InGa5Se2S4 (space group Cm, no. 8), 2D sheet, 2 layers
functional: HSE12
theoretical energy gap: 2.81 eV

aluminum selenide (AlSe) (space group R3m, no. 160)
functional: rev-vdW-DF2
lowest Γ-point phonon frequency excluding acoustic modes (imaginary reported as negative): 62.27 cm^-1
lattice thermal conductivity at 300 K, averaged over x, y and z: 20.88 W/m·K
κph(300 K) perpendicular to the c axis: 30.31 W/m·K
κL,c(300 K): 1.995 W/m·K
average lattice thermal conductivity of the isotopically pure crystal at 300 K: 23.47 W/m·K

In2Ga3P3S3 (space group Pmm2, no. 25), at 300 K
functional: r2SCAN meta-GGA
a-axis lattice thermal conductivity of a single 100 nm grain: 8.3 W/m·K
lattice contribution to the thermal conductivity along b within one grain of size 100 nm: 2.0 W/m·K
lattice thermal conductivity along the c axis within a single 100 nm grain: 3.3 W/m·K

TiNbGe2Si2 (space group F222)
functional: DFT (PBEsol)
K0: 155 GPa

copper magnesium oxide (Cu2MgO4) (space group I41/a, no. 88), C_O
functional: r²SCAN with HSE06 band edges
remark: further charges may be stable
emission bandwidth at 300 K for hole capture by a center of charge +1: 0.26 eV

alpha-quartz BeF2 (space group P3121, no. 152)
functional: r2SCAN meta-GGA
remark: signs depend on the cell's orientation
piezoelectric coefficient e11: 0.08 C/m²
piezoelectric coefficient e14: -0.02 C/m²

thallium silver gallium chloride (TlAgGa2Cl8) (space group R-3, no. 148)
functional: r²SCAN+rVV10
E_form: -1.30 eV atom⁻¹

copper cadmium aluminum telluride (CuCdAlTe3) (space group Cm, no. 8), V_Cd, in the growth that favours it most
functional: r²SCAN+rVV10 with HSE06 band edges
formation energy for EF in the middle of the band gap: 0.15 eV

strontium manganese titanium oxide (Sr3MnTi2O9) (space group P-3m1, no. 164)
functional: r²SCAN+U
highest lattice vibrational frequency: 834 cm^-1
highest Γ-point LO phonon wavenumber: 833 cm^-1
centroid of the phonon DOS: 332 cm^-1
Debye temperature from the mean phonon frequency: 638 K
largest gap in the phonon spectrum: 182 cm^-1
zero-point energy: 61.8 meV atom⁻¹

TiN(001)/Ta-terminated Ta2N(0001) (ε-Fe2N type)
functional: r²SCAN+rVV10
interlayer distance at the interface: 2.03 Å

Cd2SnS2Te (space group P3m1), on the lattice of Cd2ZnS2Te
functional: r2SCAN meta-GGA
remark: without LO-TO splitting
highest optical phonon frequency at Γ: 325 cm^-1

Y10PtAl3 intermetallic (space group P63/mmc, no. 194)
functional: r2SCAN meta-GGA
magnitude of the spin contribution to the yttrium magnetic moment in the presence of SOC: 0.09 μ_B
net spin moment with SOC: 2.23 μB per formula unit

CaAu4Cd2 intermetallic (space group I4/mmm, no. 139)
functional: r2SCAN meta-GGA
Fermi-level DOS including spin-orbit effects: 0.28 per eV per atom

Cu2MnSnSe2S2 (space group C2)
functional: r2SCAN meta-GGA
vibrational free energy at 50 K: 30 meV atom⁻¹
vibrational free energy at 100 K: 25 meV atom⁻¹
vibrational free energy at 200 K: 4 meV atom⁻¹
vibrational free energy at 298 K: -28 meV atom⁻¹
vibrational free energy at 600 K: -168 meV atom⁻¹
vibrational free energy at 1000 K: -414 meV atom⁻¹

one-dimensional long-period superstructure PdCu3 (space group P4/mmm)
functional: r2SCAN meta-GGA
interband imaginary permittivity ε″ at 0.5 eV: 88
interband imaginary permittivity ε″ at 0.75 eV: 58
interband imaginary permittivity ε″ at 1 eV: 22
interband imaginary permittivity ε″ at 1.25 eV: 25
interband imaginary permittivity ε″ at 1.5 eV: 20
interband imaginary permittivity ε″ at 2 eV: 15

barium hafnium tin oxide (Ba2HfSnO6) (space group Fm-3m, no. 225), electron carriers
functional: HSE06 + spin-orbit coupling
peak relaxation-time-normalized power factor at 300 K with S at least 100 μV K⁻¹ in absolute value: 2.5 ×10¹⁰ W/(m K² s)
peak relaxation-time-normalized power factor at 600 K with S at least 100 μV K⁻¹ in absolute value: 24 ×10¹⁰ W/(m K² s)